Computed values

Q: What does DFT-r2SCAN give for Sc5Ir2Ga5 in Immm?
A: The Ir–Ga nearest-neighbor distance is 2.49 angstrom, the distance between nearest gallium atoms is 2.53 angstrom and the Sc–Ir nearest-neighbor distance is 2.75 angstrom.

Q: What does DFT-r2SCAN give for Y6In3Al in P21/m?
A: The Y–Al nearest-neighbor distance is 3.03 angstrom and the Y–In nearest-neighbor distance is 3.07 angstrom.

Task: estimate the DFT-r2SCAN result for Cu14GaSi in Amm2.
Answer: distance between nearest copper atoms 2.50 angstrom, Cu–Ga nearest-neighbor distance 2.53 angstrom and Cu–Si nearest-neighbor distance 2.53 angstrom

Task: estimate the DFT-r2SCAN result for La2PdPt6B in R-3m.
Answer: Pt–B nearest-neighbor distance 2.10 angstrom, Pd–Pt nearest-neighbor distance 2.69 angstrom and La–Pt nearest-neighbor distance 3.07 angstrom

Task: estimate the DFT-r2SCAN result for CrFe2Pt9 in P4/mmm.
Answer: Fe–Pt nearest-neighbor distance 2.72 angstrom, distance between nearest platinum atoms 2.73 angstrom and Cr–Pt nearest-neighbor distance 2.76 angstrom

Q: What does r2SCAN+rVV10 give for Na2UNp2S6 in C2/m?
A: The U–S nearest-neighbor distance is 2.73 angstrom, the Np–S nearest-neighbor distance is 2.79 angstrom and the Na–S nearest-neighbor distance is 2.91 angstrom.

Task: estimate the r2SCAN+rVV10 result for Ca2GaBi4 in I4/mmm.
Answer: distance between nearest bismuth atoms 3.34 angstrom and Ca–Ga nearest-neighbor distance 3.34 angstrom

Task: estimate the DFT-r2SCAN result for CaBi3O(PO4)3 in P21/m.
Answer: P–O nearest-neighbor distance 1.50 angstrom, Bi–O nearest-neighbor distance 2.09 angstrom and Ca–O nearest-neighbor distance 2.28 angstrom

Q: What does DFT-r2SCAN give for Y2RhGa2 in C2/m?
A: The Rh–Ga nearest-neighbor distance is 2.46 angstrom, the distance between nearest gallium atoms is 2.60 angstrom and the Y–Ga nearest-neighbor distance is 2.99 angstrom.

Q: What does r2SCAN+rVV10 give for NaTl2AcBr6 in P21/c?
A: The Na–Br nearest-neighbor distance is 2.91 angstrom, the Ac–Br nearest-neighbor distance is 3.02 angstrom and the Tl–Br nearest-neighbor distance is 3.24 angstrom.

Q: What does r2SCAN+rVV10 give for SrLaCuSeS2 in Cmcm?
A: The Cu–S nearest-neighbor distance is 2.32 angstrom, the Cu–Se nearest-neighbor distance is 2.52 angstrom, the La–S nearest-neighbor distance is 2.87 angstrom and the Sr–S nearest-neighbor distance is 3.06 angstrom.

Task: estimate the DFT-r2SCAN result for Na2CrO4·4H2O in P21/c.
Answer: O–H nearest-neighbor distance 0.97 angstrom, Cr–O nearest-neighbor distance 1.63 angstrom and Na–O nearest-neighbor distance 2.31 angstrom